Computed values

HfZr2S2Se4 (space group P3m1)
functional: rev-vdW-DF2
volume of the conventional unit cell: 217.3 Å³
number of atoms in the cell: 9

TeI2 (space group P42/mnm)
functional: DFT-LDA
volume of the conventional unit cell: 261.3 Å³
number of atoms in the cell: 6

Ba3Ti2O7 (space group I4/mmm)
functional: r²SCAN+U
volume of the conventional unit cell (24 atoms): 342.7 Å³

Zr5MnFe4 (space group P4/mmm)
functional: r²SCAN
volume of the conventional unit cell: 167.8 Å³
number of atoms in the cell: 10

HfZr2N3 (space group I4/mmm)
functional: GGA-PBEsol
volume of the conventional unit cell (Z = 2): 140.0 Å³

NbNiAl2 (space group I-4m2)
functional: r²SCAN
volume of the conventional unit cell (8 atoms): 116.5 Å³

InGa3O6 (space group Cm)
functional: SevenNet-0 (machine-learned potential)
volume of the conventional unit cell: 245.5 Å³
number of formula units Z: 2

CaAgSbO4 (space group I-4)
functional: B1WC
volume of the conventional unit cell: 270.1 Å³
number of formula units Z: 2

Pb3ZnSSe3 (space group Amm2)
functional: HSE
volume of the conventional unit cell: 449.5 Å³
number of formula units Z: 2

RbKMnCl5 (space group Pmmm)
functional: r²SCAN+U
volume of the conventional unit cell: 239.3 Å³
number of formula units Z: 1

Cu3BO3 (space group C2/m)
functional: r²SCAN+rVV10
volume of the conventional unit cell: 377.4 Å³
number of atoms in the cell: 28

ZnFeSb (space group P4/nmm)
functional: HSE
remark: doubtful: a missing or small moment may come from starting with too little spin, or none
volume of the conventional unit cell: 97.23 Å³
number of atoms in the cell: 6
volume per atom: 16.20 Å³

Cu2RuTe3 (space group Cmc21)
functional: r²SCAN+rVV10
volume of the conventional unit cell (Z = 4): 493.7 Å³

BaCu6S4 (space group I4/mmm)
functional: r²SCAN
volume of the conventional unit cell: 360.4 Å³
number of atoms in the cell: 22

In3Al2GaSb6 (space group P31m)
functional: r²SCAN
volume of the conventional unit cell: 385.6 Å³
number of atoms in the cell: 12

rhombohedral LaFeO3
functional: r²SCAN
volume of the conventional unit cell (hexagonal axes): 365.1 Å³
number of atoms in the cell: 30